Crystal  Space group  Case  Functional  Result
α-magnesium pyrovanadate  -  -  r2SCAN meta-GGA  electrons per atom (filled shells, V 3d) 2.9; band centre from the valence band top (filled shells, V 3d) -3.12 eV; electrons per atom (filled shells, O 2p) 4.9; band centre from the valence band top (filled shells, O 2p) -2.14 eV
CoCu7  P-6m2  on the lattice of Cu7Ag  r2SCAN meta-GGA  density of states within about 0.2 eV of the Fermi level 0.447 states/eV per atom; spin polarisation near the Fermi level -20.11 %; largest spin moment on one atom 1.915 μB
RhIr<sub>2</sub>O<sub>6</sub>  P321  -  r2SCAN meta-GGA  states at the Fermi level 0.48 per eV per atom
Cu<sub>2</sub>CdSnTe<sub>3</sub>Se  Cm  -  r²SCAN+rVV10  energy above hull 25 meV/atom; cohesive energy 3.19 eV/atom; density 6.02 g/cm³; formation energy with spin-orbit coupling -0.277 eV/atom
body-centered cubic elemental silver  -  -  r2SCAN meta-GGA  electrons per atom (filled shells, Ag 4d) 9.9; band centre from the Fermi level (filled shells, Ag 4d) -4.76 eV
tetragonal CoBa3ON2  P4/mmm  -  r2SCAN meta-GGA  hydrostatic bulk modulus 64.9 GPa
MgPd<sub>6</sub>As<sub>2</sub>  C2/m  -  r2SCAN meta-GGA  nearest neighbours (Pd–As) 2.51 Å; nearest neighbours (Mg–Pd) 2.63 Å
Sc<sub>3</sub>RhGaAl<sub>2</sub>Sn<sub>2</sub>  Amm2  (010) slab, 17.9 Å film  HSE06 hybrid DFT  theoretical band gap 0.00 eV
FeTi6N4  Cmcm  -  r2SCAN meta-GGA  states at the Fermi level 0.44 per eV per atom
VPd<sub>2</sub>Pt  P4/mmm  -  MACE-MPA-0 (machine-learned potential)  lowest optical phonon at the zone centre (negative if imaginary) 114.3 cm⁻¹
thorium ditelluride (ThTe<sub>2</sub>)  P-3m1  -  r²SCAN+rVV10  shear modulus 12 GPa; Young's modulus 30 GPa
Sr2YMoO6  C2/m  -  r²SCAN+U  mean Bader charge (Sr) 1.62 e; mean Bader charge (Y) 2.19 e; mean Bader charge (Mo) 2.67 e; mean Bader charge (O) -1.35 e